First-principles data

In3AlAs4 (P-43m), interstitial H (H_i), defect formation energy minimized over growth conditions by r2SCAN+rVV10 with HSE06 band edges -> energy of formation for net charge +1 with the electron chemical potential at the VBM 1.17 eV, energy of formation for net charge -1 with the electron chemical potential at the VBM 2.78 eV
RbClF6 (R-3m) by r²SCAN (remark: doubtful: two programs disagree under PBEsol) -> volume 15.7 Å3/atom